DFT results

compound	space group	functional	remark	result
Hf₆Ru₇Ga₁₆	Fm3̄m, #225	DFT (r2SCAN)	-	formation energy -0.46 eV per atom
ZrTiMoPd	F4̄3m, #216	DFT (PBEsol)	without LO-TO splitting	highest zone-center phonon frequency 235 cm⁻¹
Ba₂AgO₂Cl	R3̄m, #166	r²SCAN+rVV10	-	distance to the next valence band 0.02 eV
Pnma Ni₂Si (101) on top of Fm3̄m Cu (111), coincidence cell 3	-	r²SCAN+rVV10	-	work of separation 3.46 J/m²; shortest distance across 2.26 Å; contact potential -0.0340 eV